Calculated properties

crystal; space group; theory; remark; result
Li4ZnTeO6; Fddd; DFT-HSE06; -; total spin moment per formula unit 0.00 μB
NaCu4S4; P-3m1; DFT-PBE; -; total spin moment 0.00 μB per formula unit
Fe2Pt5Al; Cmmm; DFT-r2SCAN; -; magnetic moment 0.00 μB per formula unit
SrLa2Pt2; P4/mbm; DFT-PBE; -; total magnetic moment 0.00 μB per formula unit
Ca2CrO3Br; P4/nmm; MGGAC; not the ground state; magnetic moment 3.00 μB/formula unit
TaCrN2; P3m1; DFT-r2SCAN; another spin order may be lower; total magnetic moment 1.51 μB per formula unit
LiV3O6; R-3; DFT-r2SCAN; -; magnetic moment 4.0 μB per formula unit
tetragonal La2CoO4; I4/mmm; r2SCAN+U; -; magnetic moment 0.00 μB/formula unit
Nb2O5; C2; DFT-r2SCAN; -; total magnetic moment per formula unit 0.00 μB
MnCo2B; Cmcm; DFT-r2SCAN; -; total magnetic moment per formula unit 5.86 Bohr magnetons
NaSr8N4I5; P-3m1; r2SCAN+rVV10; -; magnetic moment per formula unit 0.00 μB
WMo14Cr; P4/mmm; DFT-r2SCAN; -; total magnetic moment per formula unit 0.60 Bohr magnetons